[DFT (r2SCAN)] tetragonal ScNiRuSi2 (I-4m2): states at the Fermi level = 0.47 per eV per atom
[DFT (r2SCAN)] trigonal TaWMn4 (P-3m1): states at the Fermi level = 0.75 per eV per atom